DFT results

compound; space group; functional; result
ScMoB₄; No. 71; DFT (r2SCAN); "field gradient Vzz (Sc) 1.69 ×10²¹ V/m²; field gradient's asymmetry (Sc) 0.32; quadrupole coupling size (Sc) 8.97 MHz; highest NQR line (Sc) 1.90 MHz; field gradient Vzz (Mo) -5.45 ×10²¹ V/m²; field gradient's asymmetry (Mo) 0.63"
ordered VFeCoGa₀.₅Al₀.₅; No. 115; DFT (r2SCAN); "field gradient Vzz (Ga) -0.34 ×10²¹ V/m²; field gradient's asymmetry (Ga) 0.58; quadrupole coupling size (Ga) 1.39 MHz; highest NQR line (Ga) 0.733 MHz; field gradient Vzz (Al) 0.04 ×10²¹ V/m²; field gradient's asymmetry (Al) 0.22"